Simulation summary

Within HSE, Ni$_7$Mn (Fm$\bar{3}$m, #225) is found to have a cell volume of 362.1 Å³ and a number of atoms in the cell of 32.
COS (R3m, #160) was studied in r²SCAN+rVV10, where its unit cell volume (hexagonal axes, Z = 3) equals 182.4 Å³ and its volume per atom equals 20.27 Å³.
Sn$_3$HfO$_8$ (Pmn2$_1$, #31) was studied in r²SCAN, where its unit cell volume (24 atoms) equals 293.0 Å³.
AuBe5-type Cu$_5$Zr was studied in MACE-MPA-0 (machine-learned potential), where its cell volume V equals 327.4 Å³ and its number of formula units Z equals 4.